Q: What does r2SCAN and r2SCAN+rVV10 give for CaAl2Si2-type BaMg2As2 (#164)?
A: The static ε_r is 14.2.

Q: What does r2SCAN and PBEsol+U give for La2IrO5 (I4/m)?
A: The static ε_r is 35.2.

Task: estimate the r2SCAN result for Ba2Ca(BO3)2 (#12).
Answer: static ε_r 11.8

Task: estimate the r2SCAN+D4 result for Sr2LiO2Br (#166).
Answer: static ε_r 7.0